Crystal, Symmetry, Case, Theory, Remark, Result
anatase TiO2, "I4_1/amd, No. 141", "Fe at the Ti position, in the growth that favours it most", r²SCAN with HSE06 band edges, further charges may be stable, "E_f(q = +1, EF = E_VBM) -0.15 eV; E_f(q = 0, EF = E_VBM) 1.33 eV; E_f(q = -1, EF = E_VBM) 2.87 eV; E_f(q = -2, EF = E_VBM) 6.25 eV"
tetragonal SnSrO3, -, "Sr-on-Sn antisite defect, in the growth that favours it most", r²SCAN with HSE06 band edges, further charges may be stable, "E_f(q = 0, EF = E_VBM) 5.46 eV; E_f(q = -1, EF = E_VBM) 5.62 eV; E_f(q = -2, EF = E_VBM) 7.18 eV"
α-KHF2, "I4/mcm, No. 140", "Ba at the K position, in the growth that favours it most", r²SCAN with HSE06 band edges, further charges may be stable, "E_f(q = +1, EF = E_VBM) -4.17 eV"
NbOF3, "Cmcm, No. 63", "F vacancy defect, site 8g at 0.22 0.29 0.25, in the growth that favours it most", r²SCAN+rVV10 with HSE06 band edges, further charges may be stable, "E_f(q = +1, EF = E_VBM) -3.47 eV"